First-principles data

Within r2SCAN, LiNi2Si (Fm-3m) (remark: metallic, and in good metals electrons carry most of the heat) is found to have a κe (Wiedemann–Franz, 300 K) of 110 W m-1 K-1, a B/G of 2.41, a longitudinal sound velocity vL of 6.49 km s⁻¹, a transverse sound velocity of 3.35 km s⁻¹, an average sound speed v_avg of 3.75 km s⁻¹, a TD of 513 K and a minimum lattice thermal conductivity of 1.5 W m-1 K-1.

Within r2SCAN, CaLaZnIn (F-43m) (remark: metallic, and in good metals electrons carry most of the heat) is found to have a κe (Wiedemann–Franz, 300 K) of 24 W m-1 K-1, a B/G of 1.60, a longitudinal sound velocity vL of 3.94 km s⁻¹, a transverse sound velocity of 2.30 km s⁻¹, an average sound speed v_avg of 2.55 km s⁻¹, a TD of 251 K and a minimum lattice thermal conductivity of 0.52 W m-1 K-1.